Calculated properties

Crystal, Symmetry, Method, Result
Mg2ZnO3, Pmmm, DFT (PBEsol), volume of the unit cell 113.7 Å³; number of atoms in the cell 12
baryte (BaO4S), -, revTPSS, unit cell volume 351.1 Å³; number of atoms in the cell 24
Bi2Cs3K2Rb, P3m1, r²SCAN+rVV10, volume of the unit cell (8 atoms) 406.2 Å³; volume per atom 50.77 Å³
Bi2O3, P-3m1, MS1, unit-cell volume (Z = 1) 77.35 Å³; volume per atom 15.47 Å³
Co4FeGa, P3m1, r2SCAN meta-GGA, unit cell volume 68.64 Å³; number of atoms in the cell 6
Hf3SSe9Zr2, Cm, rVV10, unit cell volume 768.5 Å³; number of formula units Z 2
Ni2UZn3, Imm2, r2SCAN meta-GGA, volume of the unit cell (Z = 2) 179.8 Å³
alpha-cristobalite GeO2, -, DFT (PBE), volume of the unit cell (Z = 4) 189.4 Å³